Simulation summary

formula	theory	remark	hole barrier from the film into the substrate [eV]	electron barrier from the substrate into the film [eV]
RbDyO2(0001) (R-3m) on a TiO2(100) (P42/mnm) substrate	r²SCAN+rVV10 with HSE06 band edges	4f levels left out	2.33	3.99
BiOI(001) (P4/nmm) on a ScAlN2(010) (Pmc21) [wurtzite (10-10)] substrate	r²SCAN+rVV10 with HSE06 band edges	-	-1.54	-3.74
BaTiO3(110) (P4mm) on a HfO2(110) (Pca21) substrate	r²SCAN+rVV10 with HSE06 band edges	-	0.210	-2.55
GaS(0001) (P63/mmc) on a Te4O9(0001) (R-3) substrate	r²SCAN+rVV10 with HSE06 band edges	-	1.39	0.0447
Si3N4(10-10) (P63/m) on a SrMg2Sb2(10-11) (P-3m1) substrate	r²SCAN+rVV10 with HSE06 band edges	-	-2.28	2.21
ZnGa2O4(111) (Fd-3m) on an InN(10-10) (P63mc) substrate, coincidence cell 2	r²SCAN+rVV10 with HSE06 band edges	-	-1.97	1.77
P-3m1 Er2O2Se(0001) on Cmcm InVO4(010)	r²SCAN+rVV10 with HSE06 band edges	4f levels left out	3.95	2.28
B4C(010) (Cm) on a CeO2(111) (Fm-3m) substrate	r²SCAN+rVV10 with HSE06 band edges	-	1.58	1.89
P-6c2 BaTiSi3O9(11-20) on Fd-3m ZnAl2O4(111)	r²SCAN+rVV10 with HSE06 band edges	-	-2.00	-2.97
ZnO(10-10) (P63mc) on a SiO2(001) (P41212) substrate	r²SCAN+rVV10 with HSE06 band edges	-	2.00	-3.03
NaInSe2(10-14) (R-3m) on a NaInS2(10-14) (R-3m) substrate	r²SCAN+rVV10 with HSE06 band edges	-	0.424	-0.599
R-3c InF3(10-14) on Fddd RuAl2(101)	r²SCAN+rVV10 with HSE06 band edges	-	-5.05	0.80
CuBSe2(101) (I-42d) on a TlF(100) (Pbcm) substrate	r²SCAN+rVV10 with HSE06 band edges	-	1.45	0.30
Fm-3m Cs2GeF6(111) on R-3m Ba3P2O8(0001)	r²SCAN+rVV10 with HSE06 band edges	-	-4.31	-2.58
Ca2Sn(001) (Pnma) on a Ba2OTe(001) (P4/nmm) substrate	r²SCAN+rVV10 with HSE06 band edges	-	2.70	0.666
BaH2(001) (Pnma) on a Ge(100) (Fd-3m) substrate, coincidence cell 3	r²SCAN+rVV10 with HSE06 band edges	-	-1.90	1.31